* half-Heusler HfCoSb, C incorporated on the Sb sublattice (CSb), at the allowed chemical potentials that minimize its formation energy: r²SCAN with HSE06 band edges formation energy E_f of the defect with charge +1 for a Fermi level at the top of the valence band 5.50 eV, formation energy E_f of the defect with charge 0 for a Fermi level at the top of the valence band 5.68 eV, formation energy E_f of the defect with charge -1 for a Fermi level at the top of the valence band 6.08 eV
* Rb2GeBr4 in I4/mmm, tetragonal: DFT (r2SCAN) r²SCAN energy gap without spin-orbit interaction 1.21 eV
* CsCaLaCl6 in P312, trigonal: DFT (LDA) (remark: doubtful: it relaxed to a cell whose proportions differ from the given one's by over 8%; without LO-TO splitting) highest Γ-point phonon frequency 265 1/cm
* Sc6MnRu5 in Immm, orthorhombic: DFT (r2SCAN) shortest Sc–Ru distance 2.74 Å, shortest Sc–Mn distance 2.84 Å